We ran DFT (r2SCAN) on Ca2Zn7Ga (P-4m2) and found that its E_above_hull is 33 meV/atom, its cohesive energy Ec is 2.02 eV per atom, its electronic density of states at the Fermi level N(EF) is 0.39 per eV per atom, its band value of the electronic specific heat coefficient is 9.3 mJ/(mol K²) and its ρ_calc is 5.43 g/cm³.
When Ca4NiZn (C2/c) is calculated with DFT (r2SCAN), the E_above_hull is 67 meV/atom, the cohesive energy Ec is 2.47 eV per atom, the electronic density of states at the Fermi level N(EF) is 0.60 per eV per atom, the band value of the electronic specific heat coefficient is 8.52 mJ/(mol K²) and the ρ_calc is 2.69 g/cm³.
When amorphous Al65Ta35 oxide is calculated with r²SCAN+rVV10 (remark: a learned potential made the glass), the vibrational entropy at 300 K is 1.95 k_B per atom and the zero point energy EZP is 83.1 meV/atom.
We ran DFT (r2SCAN) on LaRh3Si7 (R-3c) and found that its E_above_hull is 48 meV/atom, its cohesive energy Ec is 5.47 eV per atom, its electronic density of states at the Fermi level N(EF) is 0.09 per eV per atom, its band value of the electronic specific heat coefficient is 2.4 mJ/(mol K²) and its ρ_calc is 6.22 g/cm³.
When BaPdAuIn2 (P4/nmm) is calculated with DFT (r2SCAN), the E_above_hull is 2 meV/atom, the cohesive energy Ec is 3.55 eV per atom, the electronic density of states at the Fermi level N(EF) is 0.44 per eV per atom, the band value of the electronic specific heat coefficient is 5.25 mJ/(mol K²), the ρ_calc is 8.70 g/cm³ and the heat of formation with spin-orbit effects included is -0.684 eV per atom.
When AgCdInSe3 (Cm) is calculated with r²SCAN+rVV10, the isochoric heat capacity CV at T = 50 K is 68.4 J/(mol K), the isochoric heat capacity CV at T = 100 K is 112.2 J/(mol K), the isochoric heat capacity CV at T = 200 K is 138.0 J/(mol K), the isochoric heat capacity CV at T = 298 K is 144.0 J/(mol K), the isochoric heat capacity CV at T = 600 K is 148.2 J/(mol K) and the isochoric heat capacity CV at T = 1000 K is 149.4 J/(mol K).
When gamma-TiAl (P4/mmm) is calculated with DFT (PBEsol), the softest optical mode frequency at q = 0 (negative if unstable) is 271.5 cm^-1, the mean linear thermal expansivity at 300 K is 9.203 ppm/°C, the Grüneisen γ(300 K) is 1.389, the Cp at 300 K is 46.12 J/(mol K) and the 298.15 K entropy is 48.26 J/(mol K). Measurements on TiAl (δ) find a standard entropy of 52.3 J/(mol K) (298 K). Measurements on TiAl (L1_0, P4/mmm) find a linear thermal expansion coefficient of 11 10⁻⁶/K.
We ran PET-MAD, harmonic, at constant volume, on a structure that the potential relaxed and DFT didn't on Ti4C (C2/m) and found that its constant-volume heat capacity CV at 298 K (MLIP, harmonic approximation) is 104.0 J/(mol K).
We ran DFT (r2SCAN) on ScPtZn (Cmcm) and found that its isochoric heat capacity CV at T = 50 K is 25.2 J/(mol K), its isochoric heat capacity CV at T = 100 K is 51.0 J/(mol K), its isochoric heat capacity CV at T = 200 K is 67.2 J/(mol K), its isochoric heat capacity CV at T = 298 K is 71.1 J/(mol K), its isochoric heat capacity CV at T = 600 K is 73.8 J/(mol K) and its isochoric heat capacity CV at T = 1000 K is 74.4 J/(mol K).
We ran r²SCAN+U on Al2CrO5 (C2/c) and found that its isochoric heat capacity CV at T = 50 K is 4.8 J/(mol K), its isochoric heat capacity CV at T = 100 K is 28.8 J/(mol K), its isochoric heat capacity CV at T = 200 K is 90.4 J/(mol K), its isochoric heat capacity CV at T = 298 K is 132.0 J/(mol K), its isochoric heat capacity CV at T = 600 K is 177.6 J/(mol K) and its isochoric heat capacity CV at T = 1000 K is 191.2 J/(mol K).
We ran DFT (r2SCAN) on Ca2NiRh3Si4 (P-4m2) and found that its E_above_hull is 108 meV/atom, its cohesive energy Ec is 5.22 eV per atom, its electronic density of states at the Fermi level N(EF) is 0.59 per eV per atom, its band value of the electronic specific heat coefficient is 13.8 mJ/(mol K²) and its ρ_calc is 5.71 g/cm³.
We ran DFT (r2SCAN) on Zr3Ni4Bi4 (I-42m) and found that its lattice vibrational entropy at 50 K is 43 J/(mol K), its lattice vibrational entropy at 100 K is 138 J/(mol K), its lattice vibrational entropy at 200 K is 289 J/(mol K), its lattice vibrational entropy at 298 K is 390 J/(mol K), its lattice vibrational entropy at 600 K is 578 J/(mol K) and its lattice vibrational entropy at 1000 K is 717 J/(mol K).
When NbRu6Al5 (Cmmm) is calculated with DFT (r2SCAN), the E_above_hull is 0.0 meV/atom, the cohesive energy Ec is 5.91 eV per atom, the electronic density of states at the Fermi level N(EF) is 0.69 per eV per atom, the band value of the electronic specific heat coefficient is 19.7 mJ/(mol K²) and the ρ_calc is 8.42 g/cm³.
We ran first-order quasi-harmonic phonons in HSE06 (with r²SCAN's k-mesh correction) on SiPN3 (Cc) and found that its HSE06 Grüneisen parameter γ at 300 K is 0.28, its HSE06 thermal pressure coefficient at 300 K is 0.54 MPa/K, its HSE06-calculated bulk modulus in the Reuss approximation at T = 300 K is 152.1 GPa, its constant-pressure heat capacity Cp at 300 K (HSE06) is 65.5 J/(mol K), its HSE06 volume at 300 K including vibrational effects is 11.30 A^3/atom and its fraction of the positive expansion contribution compensated by NTE modes (mode Grüneisen parameter γi < 0) at 300 K, calculated with HSE06 is 28 %.
When Ba2Cu3O5 (Immm) is calculated with DFT (r2SCAN), the E_above_hull is 53 meV/atom, the cohesive energy Ec is 4.59 eV per atom, the electronic density of states at the Fermi level N(EF) is 0.18 per eV per atom, the band value of the electronic specific heat coefficient is 4.3 mJ/(mol K²) and the ρ_calc is 6.56 g/cm³.
When MgZr3Co2(101) (P4/mmm) (8.8 Å film) is calculated with PBEsol+DMFT, the electronic heat capacity coefficient is 22.362 mJ/(mol K²).